DFT results

formula  space group  functional  result
monoclinic Cs5PaS5  C2, No. 5  r²SCAN+rVV10  energy above the hull (EAH) 5 meV/atom; cohesive energy 3.93 eV atom⁻¹; calculated density 4.15 g/cc; spin-orbit-corrected formation energy per atom -1.563 eV atom⁻¹
monoclinic Sc3I7Cl  Cm, No. 8  r²SCAN+rVV10  calculated band gap including spin-orbit coupling 0.00 eV